DFT results

At the r²SCAN level, Al₃Ca₃N₅ (P-1) shows an average on-site IFC (Ca) of 125 N/m, an average on-site IFC (Al) of 359 N/m and an average on-site IFC (N) of 247 N/m.